Calculated properties

compound  space group  case  functional  remark  result
AuInGeS3  Cmcm, No. 63  positive charge carriers (holes)  HSE06 + SOC  -  Seebeck coefficient at 300 K (doping 1e+18 per cm³) 475 μV/K; Seebeck coefficient at 300 K (doping 1e+19 per cm³) 279 μV/K; Seebeck coefficient at 300 K (doping 1e+20 per cm³) 104 μV/K; Seebeck coefficient at 300 K (doping 1e+21 per cm³) 21 μV/K
C4H5LiO6  P2_1, No. 4  positive charge carriers (holes)  HSE06 + SOC  The holes are so heavy that they may hop rather than move in bands, which the calculation assumes  Seebeck coefficient at 300 K (doping 1e+18 per cm³) 793 μV/K; Seebeck coefficient at 300 K (doping 1e+19 per cm³) 595 μV/K; Seebeck coefficient at 300 K (doping 1e+20 per cm³) 396 μV/K; Seebeck coefficient at 300 K (doping 1e+21 per cm³) 199 μV/K
Bi6TiO8(PO4)2  C2  holes  r²SCAN + SOC  The holes are so heavy that they may hop rather than move in bands, which the calculation assumes  Seebeck coefficient at 300 K (doping 1e+18 per cm³) 753 μV/K; Seebeck coefficient at 300 K (doping 1e+19 per cm³) 554 μV/K; Seebeck coefficient at 300 K (doping 1e+20 per cm³) 356 μV/K; Seebeck coefficient at 300 K (doping 1e+21 per cm³) 159 μV/K
Li2PtF6  P4_2/mnm, No. 136  electrons in the conduction band  r²SCAN + SOC  -  Seebeck coefficient at 300 K (doping 1e+18 per cm³) -781 μV/K; Seebeck coefficient at 300 K (doping 1e+19 per cm³) -583 μV/K; Seebeck coefficient at 300 K (doping 1e+20 per cm³) -384 μV/K; Seebeck coefficient at 300 K (doping 1e+21 per cm³) -184 μV/K
Ta2O5  Cm, No. 8  positive charge carriers (holes)  HSE06 + SOC  -  Seebeck coefficient at 300 K (doping 1e+18 per cm³) 703 μV/K; Seebeck coefficient at 300 K (doping 1e+19 per cm³) 505 μV/K; Seebeck coefficient at 300 K (doping 1e+20 per cm³) 310 μV/K; Seebeck coefficient at 300 K (doping 1e+21 per cm³) 136 μV/K
InMo3Se3  P6_3/m, No. 176  electrons in the conduction band  HSE06 + SOC  -  Seebeck coefficient at 300 K (doping 1e+20 per cm³) -27 μV/K; Seebeck coefficient at 300 K (doping 1e+21 per cm³) -16 μV/K
MgCd3Te4  P-43m, No. 215  positive charge carriers (holes)  r²SCAN + SOC  -  Seebeck coefficient at 300 K (doping 1e+18 per cm³) 493 μV/K; Seebeck coefficient at 300 K (doping 1e+19 per cm³) 297 μV/K; Seebeck coefficient at 300 K (doping 1e+20 per cm³) 125 μV/K; Seebeck coefficient at 300 K (doping 1e+21 per cm³) 37 μV/K
BaYCuTe3  Cmcm, No. 63  electrons in the conduction band  HSE06 + SOC  -  Seebeck coefficient at 300 K (doping 1e+18 per cm³) -405 μV/K; Seebeck coefficient at 300 K (doping 1e+19 per cm³) -214 μV/K; Seebeck coefficient at 300 K (doping 1e+20 per cm³) -70 μV/K